{"formula": "MoP2O7", "sg": "C2", "xc": "r2SCAN+U", "magnetization M [μB/atom]": 0.0}
{"formula": "Zr23S32", "sg": "P1", "xc": "r2SCAN meta-GGA", "magnetization M [μB/atom]": 0.0}
{"formula": "orthorhombic Pd2Mn", "sg": "Pnma", "xc": "r2SCAN meta-GGA", "magnetization M [μB/atom]": 0.0}
{"formula": "KRbNaHoF6", "sg": "F-43m", "xc": "DFT (PBEsol)", "magnetization M [μB/atom]": 0.4}
{"formula": "Sr4Fe4O11", "sg": "Cmmm", "xc": "r2SCAN meta-GGA", "magnetization M [μB/atom]": 0.0}
{"formula": "monoclinic ReSnS4", "sg": "C2/m", "case": "at 6 GPa", "xc": "DFT-LDA", "magnetization M [μB/atom]": 0.0}
{"formula": "trigonal Bi2HgCa3", "sg": "P-3m1", "xc": "r2SCAN meta-GGA", "magnetization M [μB/atom]": 0.0}
{"formula": "monoclinic VTe3", "sg": "P21/m", "case": "freestanding sheet, 1 layer", "xc": "rev-vdW-DF2", "magnetization M [μB/atom]": 0.1}
{"formula": "tetragonal FeK2F5", "sg": "P4/mmm", "xc": "HSE06 hybrid DFT", "magnetization M [μB/atom]": 0.0}
{"formula": "monoclinic SnBa11O12", "sg": "Cm", "xc": "DFT (PBEsol)", "magnetization M [μB/atom]": 0.0}
{"formula": "K7(O2)6Cl", "sg": "R-3", "xc": "r2SCAN meta-GGA", "magnetization M [μB/atom]": 0.3}
{"formula": "monoclinic Tl2RbF8", "sg": "C2/m", "xc": "r2SCAN meta-GGA", "magnetization M [μB/atom]": 0.1}
{"formula": "monoclinic MoON", "sg": "Pc", "xc": "r2SCAN meta-GGA", "magnetization M [μB/atom]": 0.0}
{"formula": "Sr3Ca", "sg": "C2/m", "xc": "r2SCAN meta-GGA", "magnetization M [μB/atom]": 0.0}
{"formula": "K2AgRuBr6", "sg": "R-3m", "xc": "r2SCAN+rVV10", "magnetization M [μB/atom]": 0.0}
{"formula": "cubic Ag3CrS4", "sg": "P-43m", "xc": "DFT (PBEsol)", "magnetization M [μB/atom]": 0.1}